Calculated properties

According to DFT (r2SCAN), Lu3N2 (R-3m) has a net magnetic moment μ of 0.1 μ_B/atom.

According to DFT (PBE), Ni2Si (I4/mmm) (on the lattice of Pt2Si) has a net magnetic moment μ of 0.0 μ_B/atom.

According to r2SCAN+rVV10, TlC4F (P1) has a net magnetic moment μ of 0.0 μ_B/atom.

At the r2SCAN+rVV10 level, PdK6Te2 (Immm) shows a net magnetic moment μ of 0.0 μ_B/atom.

According to r2SCAN+rVV10, BaSbTe3F (P4/nmm) has a net magnetic moment μ of 0.0 μ_B/atom.

At the DFT (r2SCAN) level, Ruddlesden-Popper Fe2Sr3O7 (remark: the magnetic order is undecided) shows a net magnetic moment μ of 0.0 μ_B/atom.

At the r2SCAN+rVV10 level, antiperovskite BiMg3N shows a net magnetic moment μ of 0.0 μ_B/atom.

According to DFT (r2SCAN), PuNa2F6 (Immm) (remark: the magnetic order is undecided) has a net magnetic moment μ of 0.4 μ_B/atom.